At the r²SCAN level, Sc6NiGe2 (P-62m) shows a spontaneous magnetization of 0.20 T and a spin polarisation at the Fermi level of 72 %. At the r2SCAN+rVV10 with HSE06 band edges level, F on Te's site in Cd3TeS2 (Fdd2) (in the growth that favours it most) shows an E_f(q = +1, EF = E_VBM) of -0.10 eV and an E_f(q = -1, EF = E_VBM) of 2.92 eV. At the DD-RSH-CAM level, reidite (ZrSiO4) (I41/a) (at 5 GPa) shows a calculated band gap of 7.62 eV. In the lab, ZrSiO4 (amorphous) at ambient pressure shows a band gap of 6.0 eV. At the HSE level, SrScAgTe3 (#63) shows a calculated band gap of 1.15 eV. According to r²SCAN, MgHfPdPt (F-43m) has an electron occupation of the 5d subshell per hafnium atom of 3.0, a centroid of the occupied Hf 5d PDOS (EF = 0) of -3.17 eV, an electron occupation of the 4d subshell per palladium atom of 9.3, a centroid of the occupied Pd 4d PDOS (EF = 0) of -3.70 eV, an electron occupation of the 5d subshell per platinum atom of 9.0 and a centroid of the occupied Pt 5d PDOS (EF = 0) of -3.98 eV. According to r2SCAN + SOC, Ba2Bi2O2Se3 (#12) (remark: The undoped crystal's own electrons and holes change the coefficient by 10 μV/K or more up to 10¹⁸ per cm³ at 900 K, and the second set's often at heavier doping and lower temperature too. Those values hang on the gap, and on giving electrons and holes the same relaxation time. r2SCAN usually makes a gap too narrow. HSE06 gives these bands a gap of 1.42 eV) has an intrinsic σ/τ at 600 K of 0.00010 ×10¹⁸ per Ω m s and an intrinsic σ/τ at 900 K of 0.0084 ×10¹⁸ per Ω m s. According to BEEF-vdW, brucite (Mg(OH)2) has an E_form of -1.73 eV/atom. In the lab, it shows a formation enthalpy of -924.66 kJ/mol (brucite, 298.15 K). At the r2SCAN+rVV10 shifted to the HSE06 gap level, C12H12ErNaO12 (C2221) (remark: 4f levels left out) shows a direct-transition absorption onset at α = 1 × 10⁴ cm⁻¹ of 4.46 eV, a calculated absorption onset relative to the band gap of 0.70 eV, a direct-transition absorption onset at α = 10 × 10⁴ cm⁻¹ of 4.50 eV, a 589 nm absorption coefficient due to k-conserving transitions of 0.00 per μm and a maximum theoretical PV efficiency for a 0.5-micrometer-thick absorber (direct absorption only) of 0.0 %. At the LDA level, the (100) surface of CdHg4SSe4 (I-4m2) (4.3 Å film) shows a valence band maximum below the vacuum level of 5.59 eV. According to LDA, Nb2CrCu (#225) (remark: doubtful) has a Fermi velocity averaged over the Fermi surface of 3.485 10⁵ m/s. According to r²SCAN, Sc7Te (#63) has a C11 of 104 GPa, a C12 of 32.4 GPa, a C13 of 49.6 GPa, a C22 of 101 GPa, a C23 of 39.1 GPa and a C33 of 109 GPa. According to r²SCAN, La5Pd2Ga (#140) has a La-5d N(EF) per eV per La atom of 0.65, a La-4f N(EF) per eV per La atom of 0.074, a Pd-4d N(EF) per eV per Pd atom of 0.087, a Ga-4s N(EF) per eV per Ga atom of 0.020 and a Ga-4p N(EF) per eV per Ga atom of 0.41.